When LaCr3O6 (R3, No. 146) is calculated with DFT (PBE), the unit cell volume (hexagonal axes, 30 atoms) is 333.9 Å³.
We ran DFT (PBE) on BiFeAl2O6 (R3, No. 146) (remark: not the ground state) and found that its unit cell volume (hexagonal axes, Z = 3) is 315.8 Å³ and its volume per atom is 10.53 Å³.
We ran r2SCAN+rVV10 on C8H18Si2 (P2_1/c, No. 14) and found that its unit-cell volume is 552.7 Å³, its number of atoms in the cell is 56 and its volume per atom is 9.870 Å³.
When RbCsZn2P2 (P-3m1, No. 164) is calculated with r2SCANh+SOC, the volume of the unit cell is 163.2 Å³ and the number of formula units Z is 1.
We ran r2SCAN meta-GGA on LaAgAu (I4mm, No. 107) and found that its cell volume (6 atoms) is 144.1 Å³ and its volume per atom is 24.01 Å³.
When ZnFeCrO4 (Imma, No. 74) is calculated with r2SCANh, the unit cell volume (Z = 4) is 291.8 Å³ and the volume per atom is 10.42 Å³.
When GaTiO3 (C2/m, No. 12) is calculated with r2SCAN meta-GGA, the unit cell volume is 221.6 Å³, the number of atoms in the cell is 20 and the volume per atom is 11.08 Å³.
When CrTc2O8 (C2/m, No. 12) is calculated with r2SCAN+rVV10, the unit cell volume (22 atoms) is 294.4 Å³.